Computed values

WSb2O6 [P-1], interstitial O, in the growth that favours it most / r2SCAN with HSE06 band edges (remark: further charges may be stable) / defect formation energy at mid-gap 2.28 eV
anorthite (CaAl2Si2O8) [P-1], Nd at the Ca position, Wyckoff 2i, x = 0.19, y = 0.08, z = 0.08, growth conditions giving the defect its lowest formation energy / r2SCAN with HSE06 band edges (remark: further charges may be stable) / defect formation energy at mid-gap -0.71 eV
IrS2 [Pnma], Cl at the S position, 4c site (0.49, 0.25, 0.72), most favorable growth conditions for this defect / r2SCAN with HSE06 band edges (remark: further charges may be stable) / defect formation energy at mid-gap 0.85 eV
BeSnP2 [I-42d], Al at the Sn position, under the most favorable growth conditions for the defect / r2SCAN with HSE06 band edges / defect formation energy at mid-gap 0.10 eV
Ca3Ge2As4 [P21/c], C at the As position, 4e position (0.03, 0.69, 0.22), grown under conditions most conducive to this defect / r2SCAN with HSE06 band edges / defect formation energy at mid-gap 2.35 eV
chalcopyrite MgSnP2, interstitial P, under the most favorable growth conditions for the defect / r2SCAN with HSE06 band edges (remark: further charges may be stable) / defect formation energy at mid-gap 2.38 eV
AlTaO4 [Pbcn], Ta vacancy defect, under the most favorable growth conditions for the defect / r2SCAN with HSE06 band edges / defect formation energy at mid-gap 5.88 eV
Ba2TeSe2 [I4/mmm], O at the Se position, under the most favorable growth conditions for the defect / r2SCAN+rVV10 with HSE06 band edges (remark: further charges may be stable) / defect formation energy at mid-gap 1.25 eV